Simulation summary

| Compound | Space group | System | measured | Functional | Result |
|---|---|---|---|---|---|
| BSe₃Te₄Y₈ | #166 | - | - | r2SCAN+rVV10 | calculated band gap with spin-orbit coupling 0.00 eV |
| Ge₂InMgY | #156 | - | - | HSE06 | calculated band gap with spin-orbit coupling 0.00 eV |
| RhPd2Sb6 | P-31m | - | - | r2SCAN | calculated band gap with spin-orbit coupling 0.00 eV |
| Au₅GeMg₄ | #123 | - | - | r2SCAN | calculated band gap with spin-orbit coupling 0.00 eV |
| Cu₂PuSi₂ | #139 | - | - | r2SCAN | calculated band gap with spin-orbit coupling 0.00 eV |
| BiCsTl₂ | #59 | - | - | HSE06 | calculated band gap with spin-orbit coupling 0.00 eV |
| Y2TaMnSi2 | P-4m2 | - | - | r2SCAN | calculated band gap with spin-orbit coupling 0.00 eV |
| BiCu₂Te₃ | #9 | - | - | r2SCAN+rVV10 | calculated band gap with spin-orbit coupling 0.00 eV |
| Na4GaIr3S8 | R-3m | - | - | r2SCAN | calculated band gap with spin-orbit coupling 1.43 eV |
| InLa₆Te₅ | #12 | - | - | r2SCAN+rVV10 | calculated band gap with spin-orbit coupling 0.00 eV |
| Ba2PtAu3Sb4 | P-4m2 | - | - | r2SCAN+rVV10 | calculated band gap with spin-orbit coupling 0.00 eV |
| Mg4Ir | I4/m | - | - | r2SCAN | calculated band gap with spin-orbit coupling 0.00 eV |
| EuMn2Sb2 | P-3m1 | - | - | r2SCAN+rVV10 | calculated band gap with spin-orbit coupling 0.00 eV |
| AsPb₂Pd₃ | #36 | - | - | r2SCAN | calculated band gap with spin-orbit coupling 0.00 eV |
| CuGaSe₀.₇₅Te₁.₂₅ | #122 | statistically disordered mixed crystal | undoped CuGaTe1.25Se0.75 (alloy, chalcopyrite, I-42d): band gap 1.44 eV | HSE06 | calculated band gap with spin-orbit coupling 1.07 eV; calculated gap bowing 0.90 eV |
| Mn5Ni8Sn3 | R-3m | - | - | r2SCAN | calculated band gap with spin-orbit coupling 0.00 eV |